Crystal	Space group	experiment	Functional	E_form [eV per atom]
NbRu5	No. 189	-	HSE	-0.11
Mg2NiO3	No. 12	-	r2SCAN+U	-2.45
Zr5Si4	No. 62	Zr5Si4 (P41212): formation enthalpy = -195.3 kcal/mol (298 K)	r²SCAN	-0.94
TcI3Cl	No. 12	-	r2SCAN+rVV10	-0.38